DFT results

formula, symmetry, system, method, thermoelectric power from AMSET for 10¹⁹ holes/cm³ at 900 K [μV/K], peak thermoelectric power factor (PF) for holes calculated with AMSET at 900 K [μW/(cm K²)], peak thermoelectric power factor (PF) for holes along the most favorable axis calculated with AMSET at 900 K [μW/(cm K²)], AMSET p-type PF_best/PF_worst at 900 K and the optimal doping for the best axis, "ZT_max (p-type, T = 900 K, κph assumed)"
Sr₇Sn₂Bi₂, R3̄m, "temperature: 900, bands: hse06, carriers: holes, doping: 19", "AMSET without the carriers' screening of phonons (r2SCAN's bands fitted to HSE06's, with spin-orbit coupling)", 451, 1.7, 2.1, 2.3, 0.15